formula & symmetry & case & method & result \\
\hline
P4/nmm ZrSiS(001) on Fm-3m Cu(111), fit 4 & - & - & r²SCAN+rVV10 & work of separation 1.39 J/m²; shortest distance across 2.22 Å; contact potential -0.0611 eV \\
GdAcV2O8 & I-4m2 & - & r²SCAN shifted to the HSE06 gap & refractive index at long wavelengths 2.00; electronic permittivity 4.02; refractive index at 589 nm 2.05; birefringence at long wavelengths 0.158; birefringence at 589 nm 0.172; Abbe number 28 \\
tetragonal Ag2KPSe4 & I-42m & - & r²SCAN+rVV10 & energy of formation -0.46 eV/atom \\
K2TcI2Cl4 & C2/m & - & r²SCAN+rVV10 & mean Bader basin volume (K) 22.1 Å³; mean Bader basin volume (Tc) 13.5 Å³; mean Bader basin volume (I) 45.1 Å³; mean Bader basin volume (Cl) 31.2 Å³ \\
HfZrS6 & Pm & - & r²SCAN+rVV10 & computed band gap 1.41 eV \\
trigonal GaNi12Te20Cl3 & P-3m1 & - & vdW-DF-cx & energy of formation -0.32 eV/atom \\
orthorhombic ZnSO4(110) surface & Pnma & O termination above O and O, from the bulk band edges & HSE06 & surface electron affinity 2.69 eV \\
tetragonal Al2MgSiN4 & I-42m & neutral Al vacancy, under aluminum-rich conditions & r2SCAN & unrelaxed formation energy 10.23 eV; change of net moment 3 μB \\